Crystal & Symmetry & Method & Result \\
\hline
trigonal Ga$_2$InBi$_3$ & No. 164 & PET-OMAD-S (machine-learned potential) & cell volume V (Z = 1) 161.0 Å³; volume per atom 26.83 Å³ \\
rhombohedral K$_3$Nb$_3$MoO$_{12}$ & No. 160 & r2SCAN & volume of the conventional unit cell (hexagonal axes) 758.7 Å³; number of formula units Z 3 \\
MgZnHfO4 & Imma & r2SCAN & unit cell volume (Z = 4) 325.4 Å³ \\
Sr2MnCu3As4 & P-4m2 & r2SCAN & volume of the conventional unit cell (10 atoms) 191.6 Å³ \\
trigonal Pt$_2$ZnGa$_2$ & No. 164 & PBEsol & volume of the unit cell 79.98 Å³; number of formula units Z 1 \\
BiSbS3 & Cm & PBE+D3(BJ) & unit cell volume 484.0 Å³; number of atoms in the cell 20 \\
triclinic Co$_4$Se$_4$Br$_3$Cl & No. 1 & r2SCAN+rVV10 & cell volume 243.2 Å³; number of atoms in the cell 12 \\
orthorhombic FeB & No. 63 & r2SCAN & unit cell volume (8 atoms) 64.40 Å³; volume per atom 8.050 Å³ \\
rhombohedral UCdO$_4$ & - & PBEsol & unit cell volume (hexagonal axes, Z = 3) 223.5 Å³ \\
orthorhombic K$_4$Nb$_2$S$_{11}$ & No. 29 & r2SCAN0 & volume of the unit cell (Z = 4) 1790 Å³ \\
tetragonal KYMo$_2$O$_8$ & No. 89 & r2SCAN & volume of the unit cell (Z = 1) 162.0 Å³ \\
CuZn3Ga2 & P4/mmm & r2SCAN & unit cell volume 87.36 Å³; number of atoms in the cell 6 \\
monoclinic NbTe$_2$ & - & r2SCAN+rVV10 & cell volume (18 atoms) 481.1 Å³; volume per atom 26.73 Å³ \\
orthorhombic LaYIn$_4$ & No. 44 & r2SCAN & conventional cell volume (Z = 2) 325.3 Å³; volume per atom 27.11 Å³ \\
hexagonal Hf$_4$AlSiC$_2$ & No. 187 & PBEsol & unit cell volume 125.6 Å³; number of formula units Z 1 \\
tetragonal TiNb$_2$N & No. 129 & TM & unit cell volume 112.0 Å³; number of atoms in the cell 8 \\
Na4LiB3O6 & Im-3m & PBE & unit cell volume (28 atoms) 377.4 Å³; volume per atom 13.48 Å³ \\
monoclinic K$_2$Ir$_2$Te$_3$Se & No. 8 & r2SCAN & unit-cell volume 430.1 Å³; number of atoms in the cell 16 \\
rhombohedral Lu$_2$NBr$_2$ & No. 166 & rev-vdW-DF2 & cell volume V (hexagonal axes) 312.0 Å³; number of atoms in the cell 15 \\
orthorhombic GeSe & No. 36 & r2SCAN+rVV10 & unit cell volume 182.6 Å³; number of atoms in the cell 8 \\
orthorhombic MgIr$_3$ & No. 44 & r2SCAN & cell volume 115.1 Å³; number of formula units Z 2 \\
L12-ordered CrPt$_3$ & - & BEEF-vdW & unit-cell volume 61.03 Å³; number of formula units Z 1; volume per atom 15.26 Å³ \\
Pd5PbAs & P4/mmm & r2SCAN & unit cell volume 117.3 Å³; number of formula units Z 1; volume per atom 16.76 Å³ \\
orthorhombic CdAlBr$_5$ & No. 71 & optB88-vdW & unit cell volume (Z = 2) 435.6 Å³ \\